[a learned potential] melt-quenched amorphous SiO2-Y2O3 (28.2 mol% Y2O3, balance SiO2): mass density (ρ) = 3.635 g/cm^3, atomic density (N) = 73.044 atoms/nm³, ⟨CN_cation⟩ = 5.168
[r2SCAN] orthorhombic Lu2Co3Ga9 intermetallic [Cmcm, no. 63]: net magnetization = 0.00 Bohr magnetons per atom